Crystal  Symmetry  Method  Young's modulus E from the HSE06 hybrid functional [GPa]  Elastic shear modulus [GPa]  K [GPa]
monoclinic LiYO₂  #14  HSE06  136  52.4  114